First-principles data

compound	space group	theory	unit-cell volume [Å³]	number of formula units Z
GaPt2Se5F	Pmmn	r²SCAN+rVV10	387.4	2